- monoclinic Al2GaP3 (Cc, no. 9): r²SCAN+rVV10 cell volume V (Z = 4) 488.4 Å³
- NiCr2ZrO6 (P-1): r²SCAN+U unit cell volume (80 atoms) 818.4 Å³
- tetragonal Au2Na4O (I4/mmm, no. 139): r2SCAN cell volume 299.0 Å³, number of formula units Z 2
- triclinic C7H5NS5 (P-1, no. 2): rVV10 unit cell volume 493.4 Å³, number of formula units Z 2, volume per atom 13.71 Å³